Task: estimate the r²SCAN result for S2 Si1 Te1 Y4 [P2/m, No. 10].
Answer: colour parameter L* 63, CIELAB a* (+ red, − green) 2, b* value 4 and metric chroma C*ab 4

Q: What does r²SCAN+rVV10 give for Au1 Ga1 Mg2 Pt1 [C2/c, No. 15] (remark: doubtful: it includes the strain energy of another functional's geometry)?
A: The mixing energy relative to Mg2Pt2Ga and Mg2Au2Ga in the Immm structure is -6.878 meV atom⁻¹.

Q: What does r²SCAN give for B2 Co3 Sc1 [P6/mmm, No. 191]?
A: The enthalpy of formation is -0.46 eV per atom.

Task: estimate the HSE result for NaLi2SbBr6 [R3].
Answer: theoretical smallest valence-to-conduction band separation at the same k-point 3.86 eV, theoretical fundamental gap including spin–orbit effects 3.53 eV and theoretical minimum vertical band gap in the presence of SOC 3.55 eV

Q: What does r²SCAN give for Bi16 Mo1 O56 Sn15 [P-1, No. 2] (remark: the magnetic order is undecided)?
A: The net magnetization is 0.02 μB/atom.

Q: What does MACE-MPA-0 (machine-learned potential) give for BaMnBi2O8 [C2/m]?
A: The volume per atom is 17.1 Å3/atom.

Task: estimate the r²SCAN result for Mo6 Nb1 Ti1 [Amm2, No. 38].
Answer: colour parameter L* 82, CIELAB a* (+ red, − green) -1, b* value 1 and metric chroma C*ab 2

Task: estimate the r²SCAN with HSE06 band edges result for Li_Ca in C2 Ca1 O6 Sr1 [Pmc21, No. 26] (defect formation energy minimized over growth conditions) (remark: further charges may be stable).
Answer: formation energy at the VBM for charge state 0 0.97 eV and formation energy at the VBM for charge state -1 2.81 eV